Calculated properties

Q: What does r²SCAN give for NbPd2Ge3 (space group Pmc21)?
A: The 450 nm reflectance is 49 %, the 550 nm reflectance is 50 %, the 633 nm reflectance is 52 % and the 650 nm reflectance is 52 %.

Q: What does r²SCAN give for tetragonal FeGe$_{3}$Ir$_{4}$La$_{2}$ (space group P$\bar{4}$m2)?
A: The shear modulus is 56.3 GPa, the Young's modulus (Y) is 151 GPa, the Poisson's ratio is 0.34, the calculated density is 11.9 g/cm3, the K is 161 GPa and the universal anisotropic index is 0.14.

Task: estimate the r²SCAN result for triclinic BaHf$_{2}$KPb$_{2}$S$_{12}$TaTi (space group P$\bar{1}$).
Answer: calculated density 5.54 g/cm3, E$_{hull}$ (compound itself excluded from the hull) 25 meV atom⁻¹ and E$_{coh}$ per atom 4.95 eV per atom

Task: estimate the r²SCAN+rVV10 with HSE06 band edges result for Te on Al's site in Al2TeSe2 (space group I41md) (in the growth that favours it most) (remark: further charges may be stable).
Answer: E$_{f}$(q = +3, E$_{F}$ = E$_{VBM}$) 1.39 eV, E$_{f}$(q = +2, E$_{F}$ = E$_{VBM}$) 1.31 eV, E$_{f}$(q = +1, E$_{F}$ = E$_{VBM}$) 1.17 eV, E$_{f}$(q = 0, E$_{F}$ = E$_{VBM}$) 1.87 eV, E$_{f}$(q = -1, E$_{F}$ = E$_{VBM}$) 3.23 eV and E$_{f}$(q = -2, E$_{F}$ = E$_{VBM}$) 5.28 eV

Q: What does r²SCAN give for tetragonal Fe$_{2}$Ge$_{2}$Tm (space group I4/mmm)?
A: The bare Drude plasma energy is 3.95 eV, the lowest unscreened intraband plasma energy over electric-field directions is 3.73 eV, the lowest plasmon excitation energy is 16.76 eV, the plasmonic figure of merit −ε′/ε″ at 633 nm is 0.05, the fraction of incident sunlight absorbed by an opaque specimen is 48 % and the daylight transmittance of a 10 nm film is 32 %.

Q: What does HSE give for the (0 1 0) facet of monoclinic Ag$_{2}$Cr$_{2}$MnS$_{6}$ (space group C2/m) (10.2 Å film)?
A: The theoretical band gap is 1.04 eV.

Q: What does PBEsol+D3 give for trigonal Al$_{6}$SSe$_{5}$ (space group P3m1) (-3% biaxial strain in the (0001) plane)?
A: The conduction-band effective mass is 0.55 mₑ.

Task: estimate the r²SCAN+rVV10 with HSE06 band edges result for a tellurium-for-iodine substitution in rhombohedral I$_{3}$Sb (remark: further charges may be stable).
Answer: FWHM at 300 K of the luminescence from electron capture by a centre of charge 0 0.37 eV

Task: estimate the TM result for Ag2Al (space group C2/c).
Answer: DOS near E$_{F}$ (about ±0.2 eV) 0.304 states/eV per atom

Q: What does r²SCAN+rVV10 shifted to the HSE06 gap give for cubic He (space group Fm$\bar{3}$m)?
A: The direct-transition absorption onset at α = 10 × 10⁴ cm⁻¹ is 18.73 eV, the direct contribution to the absorption coefficient at 589 nm is 0.00 per μm and the ideal PCE at 0.5 μm absorber thickness (direct transitions only) is 0.0 %.

Q: What does r²SCAN give for monoclinic O$_{6}$P$_{2}$Rb$_{2}$Sr (space group C2/m) (at 300 K)?
A: The C$_{V}$/V is 1.84 MJ/(m³ K).

Q: What does MS1 give for a lead-for-magnesium substitution (site 4 of 4) in monoclinic Ag$_{4}$Ca$_{3}$Mg$_{7}$ (space group C2/m) (1 in 21) (remark: doubtful: it includes the strain energy of another functional's geometry)?
A: The substitutional energy is -0.42 eV.

Task: estimate the r²SCANh result for triclinic BaO$_{12}$S$_{4}$Sc$_{2}$ (space group P$\bar{1}$).
Answer: electronic part of the relative permittivity (ε$_{el}$) 2.98, lowest zone-centre optical mode frequency 35 1/cm and highest Γ-point phonon frequency including LO–TO splitting 1091 1/cm

Task: estimate the SevenNet-0 (machine-learned potential) result for monoclinic GeNb$_{2}$O$_{6}$ (space group Cc).
Answer: incompressibility 85 GPa

Q: What does r²SCAN+U give for rhombohedral F$_{6}$GaMo (space group R$\bar{3}$)?
A: The Weiss constant θ is 0.79 K.

Task: estimate the r²SCAN+U result for Bi2MgCoO6 (space group P21/c).
Answer: ħω_p 1.33 eV, root-mean-square Fermi velocity 1.53 ×10⁵ m/s, ρ·λ 45.2 ×10⁻¹⁶ Ω m², smallest intraband plasma frequency 1.09 eV, largest principal value of ω$_{p}$ 1.65 eV and product of bulk resistivity and mean free path (ρ$_{0λ}$) along the optimal axis 31.3 ×10⁻¹⁶ Ω m²